* L11 AgPd in R-3m, no. 166: EAM (force field) volume of the conventional unit cell (hexagonal axes) 94.15 Å³, number of formula units Z 3, volume per atom 15.69 Å³
* SnSi7 in P3m1, no. 156: PBEsol unit cell volume 172.4 Å³, number of atoms in the cell 8, volume per atom 21.55 Å³
* La4AsPBr4 in C2/m, no. 12: r2SCAN+D3(BJ) cell volume V 639.5 Å³, number of formula units Z 2, volume per atom 31.98 Å³
* Al2InAs3 in I-4m2, no. 119: LDA unit cell volume 289.2 Å³, number of atoms in the cell 12, volume per atom 24.10 Å³
* AlRb3F6 in I4/mmm, no. 139: HSE06 volume of the unit cell (Z = 2) 374.2 Å³
* BeSe in P6_3/mmc, no. 194: HSE06 conventional cell volume (4 atoms) 58.39 Å³
* AgInSi2O6 in I-42m, no. 121: SevenNet-l3i5+D3(BJ) (machine-learned potential) cell volume 183.7 Å³, number of formula units Z 2
* Hf2TiAl in Fm-3m: r2SCAN (remark: doubtful) unit cell volume (Z = 4) 310.5 Å³
* SnPb4Se3Te2 in R3m, no. 160: r2SCAN volume of the conventional unit cell (hexagonal axes) 932.7 Å³, number of formula units Z 3
* In4N2PAs in Pm, no. 6: r2SCAN volume of the unit cell (Z = 1) 167.4 Å³
* NiAlO2(OH) in Cmc21: r2SCAN+U unit cell volume 201.8 Å³, number of atoms in the cell 24, volume per atom 8.410 Å³
* ZrAg6Al in P4/mmm: r2SCAN+SOC unit cell volume 142.6 Å³, number of atoms in the cell 8
* Zn2SrN2 in P-3m1, no. 164: r2SCAN cell volume V 67.10 Å³, number of formula units Z 1
* BiTiO3 in R-3, no. 148: SevenNet-0+D3(BJ) (machine-learned potential) (remark: doubtful: it relaxed to a cell whose proportions differ from the given one's by over 8%) cell volume (hexagonal axes, 30 atoms) 438.1 Å³
* Y2PCl2 in R-3m, no. 166: r2SCAN+rVV10 cell volume V (hexagonal axes, Z = 3) 369.9 Å³, volume per atom 24.66 Å³
* Ga2S3 in C2/m, no. 12: r2SCAN+rVV10 volume of the conventional unit cell 384.8 Å³, number of formula units Z 4